First-principles data

Q: What does PBEsol give for Mo₂Al [P3̄m1]?
A: The unit-cell volume (Z = 1) is 45.19 Å³.

Q: What does r2SCAN+rVV10 give for Ag₂BaSe₂ [P3̄m1]?
A: The unit cell volume is 130.9 Å³ and the number of formula units Z is 1.

Q: What does PBEsol give for IrCuZnSn [I4̄m2]?
A: The unit cell volume is 118.2 Å³ and the number of formula units Z is 2.

Task: estimate the PBE result for HfZrCO [P3m1].
Answer: cell volume V (Z = 1) 50.07 Å³ and volume per atom 12.52 Å³

Task: estimate the MACE-MPA-0 (machine-learned potential) result for BaSrZr₂O₆ [Cmmm].
Answer: cell volume V 299.7 Å³ and number of formula units Z 2

Task: estimate the r2SCAN result for NiPtAl₂ [Fm3̄m].
Answer: unit cell volume 210.6 Å³, number of atoms in the cell 16 and volume per atom 13.16 Å³

Task: estimate the SCAN result for Al2AsP [P-4m2].
Answer: unit cell volume 86.46 Å³, number of formula units Z 1 and volume per atom 21.62 Å³

Task: estimate the r2SCAN result for Zn(ClO₂)₂ [C2].
Answer: unit-cell volume (Z = 2) 199.6 Å³

Q: What does PBEsol give for LiCuGa2Se2S2 [C2] (remark: doubtful: two programs disagree under PBEsol)?
A: The unit cell volume (16 atoms) is 331.2 Å³.

Q: What does PBEsol give for AuCd [P-6m2]?
A: The unit-cell volume is 36.27 Å³ and the number of formula units Z is 1.

Task: estimate the r2SCAN+SOC result for AsTe₂ [P3̄m1].
Answer: unit-cell volume 84.34 Å³ and number of formula units Z 1

Q: What does r2SCAN give for LuB₂C₂ [P4/mbm]?
A: The unit cell volume (10 atoms) is 96.90 Å³.

Task: estimate the r2SCAN+rVV10 result for C₁₆H₁₂CdN₆S₄ [P2₁/c].
Answer: conventional cell volume (78 atoms) 964.9 Å³

Q: What does r2SCAN+rVV10 give for beta-GeSe₂?
A: The cell volume V is 1411 Å³ and the number of formula units Z is 16.

Q: What does r2SCAN+rVV10 give for U2Mo [I4/mmm]?
A: The unit cell volume is 112.3 Å³ and the number of atoms in the cell is 6.

Task: estimate the r2SCAN+rVV10 result for PoSe₂ [C2/m].
Answer: unit-cell volume 354.1 Å³ and number of formula units Z 4

Q: What does PBEsol give for Ta₃Re₂ [I4/mmm]?
A: The unit cell volume is 162.7 Å³ and the number of formula units Z is 2.

Task: estimate the PET-OMAD-S (machine-learned potential) result for MgPd₂In [P4/mmm].
Answer: conventional cell volume 65.27 Å³, number of atoms in the cell 4 and volume per atom 16.32 Å³

Q: What does HSEsol+SOC give for TlSe-type InGaSe₂?
A: The cell volume is 397.0 Å³ and the number of atoms in the cell is 16.

Task: estimate the r2SCAN result for TiTa₄W₃ [Pmmm].
Answer: unit cell volume 135.7 Å³ and number of formula units Z 1

Q: What does PET-OMat-S (machine-learned potential) give for Rb₃AuI₄ [Cmmm] (remark: doubtful: it relaxed to a cell whose proportions differ from the given one's by over 8%)?
A: The volume of the unit cell (16 atoms) is 887.8 Å³ and the volume per atom is 55.49 Å³.

Q: What does PET-OMat-S (machine-learned potential) give for Sr₄GeBr₄ [P4̄3m]?
A: The unit cell volume is 377.5 Å³ and the number of atoms in the cell is 9.

Task: estimate the r2SCAN+U result for Fe3O2(SO4)2 [P-1].
Answer: volume of the conventional unit cell 174.0 Å³, number of atoms in the cell 15 and volume per atom 11.60 Å³

Q: What does PBEsol give for PdCoSi [P-62m]?
A: The unit cell volume is 110.1 Å³ and the number of formula units Z is 3.

Q: What does LDA give for In₄TeSeS₂ [P3m1]?
A: The volume of the unit cell (8 atoms) is 223.6 Å³ and the volume per atom is 27.95 Å³.

Task: estimate the PBEsol result for Ta₇Mo [I4/mmm].
Answer: conventional cell volume 277.3 Å³, number of atoms in the cell 16 and volume per atom 17.33 Å³

Task: estimate the LDA result for B₅P₄Sb [Imm2].
Answer: unit cell volume (Z = 2) 247.7 Å³

Task: estimate the r2SCAN result for Li₃Rh₃GeO₈ [R3̄m].
Answer: unit cell volume (hexagonal axes, Z = 3) 446.4 Å³ and volume per atom 9.920 Å³

Q: What does PET-OMAD-S (machine-learned potential) give for PdAuCu6 [Fm-3m]?
A: The unit cell volume is 399.2 Å³ and the number of atoms in the cell is 32.

Task: estimate the MACE-MPA-0 (machine-learned potential) result for RhCo [R-3m].
Answer: unit cell volume (hexagonal axes, 6 atoms) 77.76 Å³

Q: What does PBEsol give for wurtzite GaP [P6₃mc]?
A: The unit-cell volume (Z = 2) is 80.33 Å³.

Q: What does SevenNet-l3i5 (machine-learned potential) give for Cs₂GeF₂Cl₄ [I4/mmm]?
A: The unit cell volume is 539.2 Å³ and the number of atoms in the cell is 18.